Simulation summary

r²SCAN gives the lanthanum-silicon pair (La_Al–Si_Al) in alpha-aluminum oxide in R-3c (remark: some electrons of La_Al–Si_Al(-3) may be the host's own; some electrons of Si_Al(-3) may be the host's own) a binding energy (energy released on pairing) for (La_Al–Si_Al) (q = -3) from La_Al (q = 0) + Si_Al (q = -3) of 1.20 eV.
r2SCAN+U gives CaBiMnO5 in P21/c a hole effective mass m_h* at 5° from [001] of 2.4 m_e, a hole effective mass along b of 2.9 m_e and a hole mass 5° off the bc-plane normal of 31 m_e.
HSE gives the arsenic-hydrogen pair (As_C–H_i) in cubic carbon in Fd-3m (remark: shallow levels aren't counted) a lowest charge at which the defect is stable of 0 e.
r²SCAN gives tetragonal Mn6FeZnN2 in P4/mmm a logarithmic volume derivative of the magnetic moment of 0.79 and a bulk modulus B of 123 GPa.
r²SCAN predicts that rhombohedral Pb3MgS2Se2 in R-3m has a minimum optical phonon frequency ω_min at the Γ point (imaginary modes negative) of 37.49 cm⁻¹.
r2SCAN+rVV10 gives amorphous (HfO2)0.71(Y2O3)0.232(Al2O3)0.058 (remark: a learned potential made the glass) a harmonic specific heat at 500 K of 0.385 kJ/(kg K) and a harmonic specific heat at 600 K of 0.398 kJ/(kg K).
HSE predicts that trigonal LaYCN2O2 in P3m1 (remark: without LO-TO splitting) has a highest phonon wavenumber at q = 0 (without LO–TO splitting) of 2146 cm⁻¹.
r²SCAN gives hexagonal FeAu5 in P-62m an atomic volume of 16.9 Å^3/atom.
r²SCAN gives triclinic ZnSnP2O7 in P-1 a highest lattice vibrational frequency of 1227 cm⁻¹, a highest long-wavelength LO phonon frequency ω_LO of 1227 cm⁻¹, a ⟨ω_ph⟩ of 464 cm⁻¹, a Debye temp. (from avg. phonon frequency) of 890 K, a largest phonon DOS gap of 170 cm⁻¹ and a zero-point energy (ZPE) of 86.3 meV/atom.
r2SCAN+rVV10 predicts that trigonal Ba3MnU2S9 in P-3m1 has an energy above the hull (EAH) of 0.0 meV/atom, a cohesive energy per atom of 5.26 eV/atom, a calculated density of 5.25 g cm⁻³ and a formation energy per atom including spin-orbit coupling of -1.945 eV/atom.
HSE predicts that a neutral oxygen self-interstitial (O_i) in trigonal SrCuTeO6 in P312 (27-atom cell, from the pure elements) (remark: doubtful: it includes the strain energy of another functional's geometry) has an energy of formation of -0.28 eV.
r²SCAN predicts that Ag2CuTaS4 in Pmn21 has a highest lattice vibrational frequency of 431 cm⁻¹, a highest long-wavelength LO phonon frequency ω_LO of 431 cm⁻¹, a ⟨ω_ph⟩ of 178 cm⁻¹, a Debye temp. (from avg. phonon frequency) of 342 K, a largest phonon DOS gap of 109 cm⁻¹ and a zero-point energy (ZPE) of 33.1 meV/atom.
HSE06 + SOC predicts that n-type carriers in monoclinic Ag2HgSnSe3S in Cm has a Seebeck coefficient S at T = 300 K and doping concentration 1e+18 cm⁻³ of -195 uV/K and a Seebeck coefficient S at T = 300 K and doping concentration 1e+19 cm⁻³ of -64 uV/K.
r²SCAN gives hexagonal Ti3Rh2In3 in P-62m an atomic volume of 17.6 Å^3/atom.
r2SCAN+U+rVV10 gives monoclinic MnBrCl in C2/m a principal EFG component V_zz at the Mn site of 0.56 ×10²¹ V/m², an electric field gradient asymmetry η at the manganese nucleus of 0.07, a magnitude of e²qQ/h at the Mn site of 4.49 MHz, a highest zero-field quadrupole resonance frequency of the Mn nuclei of 1.35 MHz, a principal EFG component V_zz at the Br site of -1.90 ×10²¹ V/m² and an electric field gradient asymmetry η at the bromine nucleus of 0.60.
HSE predicts that substitutional magnesium on the gallium site (Mg_Ga) in orthorhombic gallium sesquisulfide in Imm2 (remark: further charges may be stable) has a (-/+) level relative to the valence band maximum of 0.60 eV and a (-/+) level's depth below the conduction band minimum of 1.98 eV.
r²SCAN predicts that Ca3MgS4 in P4/mmm has a dimensionless Fröhlich coupling strength for electrons of 3.09, an electron polaron binding energy of 94 meV, a m*_pol (electron) of 1.1 m_e, a Frohlich coupling strength for holes of 3.61, a polaron binding energy E_p (holes) of 110 meV and a hole-polaron mass m_pol of 2.0 m_e.
PBEsol+DMFT at 600 K with a fixed double counting predicts that cubic TiNbFe2 in Fm-3m (double counting: fixed, bands: pbesol, kelvin: 600) has a DMFT magnetic-ion character of the band-edge states (lesser of the two edge values, 0 if there is no gap or a broad band defines it) of 0.00 %.
r²SCAN gives orthorhombic LiNiPt2 in Cmmm a D(E_F) with spin-orbit interaction of 0.57 per eV per atom and an atomisation energy per atom including spin-orbit effects of 4.48 eV/atom.
r²SCAN predicts that Ti13Bi3 in Amm2 has a Fermi-level DOS projected onto Ti 3d orbitals (per eV per Ti atom) of 0.62, a Fermi-level DOS projected onto Bi 6s orbitals (per eV per Bi atom) of 0.014 and a Fermi-level DOS projected onto Bi 6p orbitals (per eV per Bi atom) of 0.080.
HSE gives Al2V2O7 in C2/c a magnitude of the largest V magnetic moment within atomic spheres of 0.74 μB.
r2SCAN+rVV10 gives tetragonal BiAlTeCl4 in I-4 a second-order elastic constant C16 of 0.0 GPa.
r²SCAN gives cubic NbNi5 in F-43m an atomic volume of 11.6 Å^3/atom.
r²SCAN predicts that tetragonal Rb2AgCaF6 in P4/mmm has a Weiss temperature θ_W of 298 K.
HSE gives Ca5(PO4)3Br in P63/m a computed band-gap energy of 6.10 eV.
r²SCAN predicts that trigonal K3Mn4Ta3O17 in P3m1 has a max. atomic moment of 2.46 μB, a magnetization of 0.00 T and a lowest energy among non-FM spin configurations, referenced to FM of -12 meV per magnetic atom.
r2SCAN+U gives monoclinic titanium monoxide in C2/m a computed smallest direct gap of 0.45 eV.
r2SCAN with hybrid band edges predicts that a 4H-SiC channel with an amorphous Sc0.9Sr0.1O1.45 dielectric (remark: a learned potential made the glass) has a valence-edge offset (barrier for holes from 4H-SiC into Sc0.9Sr0.1O1.45) of 2.194 eV.
r2SCAN+rVV10 with HSE06 band edges gives a WSi2N4/antimonene heterobilayer a CBO (WSi2N4 − antimonene) of 0.402 eV.
r²SCAN predicts that CaAgScSe3 in P21/m (remark: without LO-TO splitting) has a highest phonon wavenumber at q = 0 (without LO–TO splitting) of 260 cm⁻¹.
HSE gives the zinc-vacancy pair (Zn_Ga–Va_Ga) in zinc-blende gallium(III) arsenide (remark: the host may rearrange around Zn_Ga–v_Ga(-1); Zn_Ga–v_Ga can rearrange into a lower defect) a total magnetic moment in charge state -1 of 1 μB.
r²SCAN gives tetragonal La2Ni3P4 in P-4m2 a mean ε2 over 800–2500 nm (interband only, no Drude term) of 20.